{"compound": "cesium strontium bromide", "space_group": "Pnma, No. 62", "method": "HSE06, with r2SCAN's spin-orbit correction", "computed band gap in the photodiode [eV]": 5.65}